Task: estimate the PBEsol result for Ta2WCo9 (space group No. 160).
Answer: cell volume V (hexagonal axes, 36 atoms) 409.9 Å³

Task: estimate the SevenNet-0 (machine-learned potential) result for K3La3S3Te2Se (space group No. 8).
Answer: cell volume V 800.1 Å³ and number of atoms in the cell 24